Computed values

formula	symmetry	system	functional	remark	result	measured
CuCo₂O₄	I4₁/amd, tetragonal	-	r2SCAN+U	One compound that might be among its lowest competing phases, Cu5Co19O32 (structure by analogy, space group R3m, with 56 atoms in its primitive cell), went uncalculated, so the energy above the hull may be too low	energy above hull (E_hull) 21 meV atom⁻¹	-
argutite (GeO₂)	-	Si_Ge-N_O pair	HSE	-	binding energy Eb for (N_O-Si_Ge)⁰ from N_O⁰ + Si_Ge⁰ (positive means attraction) 0.07 eV; binding energy Eb for (N_O-Si_Ge)⁻¹ from N_O⁻¹ + Si_Ge⁰ (positive means attraction) -0.13 eV	-
Sr₆Ni₂RuO₁₂	C2/m, monoclinic	-	r2SCAN+U	-	formation energy from the elements -2.33 eV per atom	-
BaAl₂Sb₂O₇	R32, rhombohedral	self-trapped hole (STH)	r²SCAN	-	trapping energy 0.65 eV; trap level above the valence band edge 2.07 eV; lattice distortion energy 1.42 eV; hopping barrier 0.22 eV	-
two-layer pseudowollastonite (CaSiO₃)	-	V_O, at (0.23, 0.4, 0.39), Wyckoff 8f	r2SCAN with HSE06 band edges	further charges may be stable	zero-phonon line (ZPL) for electron capture at q = +1 3.49 eV; reorganization energy for electron capture by the q = +1 defect 1.60 eV; ⟨ħω⟩ (e⁻ capture, initial q = +1) 71 meV; lower bound on the HR factor for electron capture at charge +1 22.5; classical electron capture barrier for charge state +1 0.56 eV; emission maximum assuming radiative electron capture by a center of charge +1 1.89 eV	-
Ta₃Te₄S₂	C2/m, monoclinic	-	r2SCAN+rVV10	-	11 component of the elastic stiffness tensor in Voigt notation 36.2 GPa; 12 component of the elastic stiffness tensor in Voigt notation 19.7 GPa; 13 component of the elastic stiffness tensor in Voigt notation 19.0 GPa; 22 component of the elastic stiffness tensor in Voigt notation 102 GPa; 23 component of the elastic stiffness tensor in Voigt notation 22.0 GPa; 33 component of the elastic stiffness tensor in Voigt notation 117 GPa	-
In₃Al₂N₄As	R3m, rhombohedral	under biaxial strain of -1% in the (10-10) plane	PET-OMat-S (machine-learned potential)	-	minimum optical phonon frequency ω_min at the Γ point (imaginary modes negative) 42.72 1/cm	-
Ca₇Pd₂Ag₂	Imm2, orthorhombic	-	r²SCAN	-	spectral reflectance R(λ) at 450 nm 52 %; spectral reflectance R(λ) at 550 nm 65 %; spectral reflectance R(λ) at 633 nm 71 %; spectral reflectance R(λ) at 650 nm 73 %	-
Ag₂Cr₂O₇	P-1, triclinic	-	r²SCAN	-	density ρ 4.91 g/cm^3; energy relative to competing phases -19 meV atom⁻¹; E_coh per atom 4.34 eV per atom	density = 4.77 g/cm³ (triclinic)
Rb₂Al(IO₃)₆	R-3, rhombohedral	-	r²SCAN	-	I–O nearest-neighbor distance 1.80 Å; Al–O nearest-neighbor distance 1.90 Å; Rb–O nearest-neighbor distance 2.96 Å	-
Ag₂OF₃	P-1, triclinic	-	r2SCAN+rVV10	-	formation energy from the elements -1.04 eV per atom	-
ZrNi₂Zn₃	P6/mmm, hexagonal	-	r²SCAN	-	formation energy from the elements -0.36 eV per atom	-
TeP2O6F2	P-3	+0.5% biaxial strain in the (0001) plane	LDA	-	computed min. direct gap 3.830 eV	-
FeNi2Pt6	P42/mnm	-	r²SCAN	-	absolute local spin moment on Fe including SOC 3.44 μB; absolute local spin moment on Ni including SOC 0.95 μB; absolute local spin moment on Pt including SOC 0.32 μB; net spin magnetic moment including spin–orbit interaction 6.95 μB per formula unit	-
RbAg₃TiSe₄	P-43m, cubic	-	r2SCAN + spin-orbit coupling	-	VB split-off energy 0.051 eV; valence-band spin-splitting energy 0.00 meV; spin-orbit-induced spin splitting in the conduction band 0.00 meV	-
SrBiAuSe₃	P2₁/m, monoclinic	-	r2SCAN+rVV10	-	11 component of the elastic stiffness tensor in Voigt notation 84.3 GPa; 12 component of the elastic stiffness tensor in Voigt notation 46.8 GPa; 13 component of the elastic stiffness tensor in Voigt notation 26.5 GPa; 22 component of the elastic stiffness tensor in Voigt notation 97.8 GPa; 23 component of the elastic stiffness tensor in Voigt notation 23.9 GPa; 33 component of the elastic stiffness tensor in Voigt notation 73.7 GPa	-